{"compound": "Fe2Co2Ge", "space_group": "R-3m", "method": "MACE-MPA-0 (machine-learned potential)", "E_form [eV atom⁻¹]": -0.11}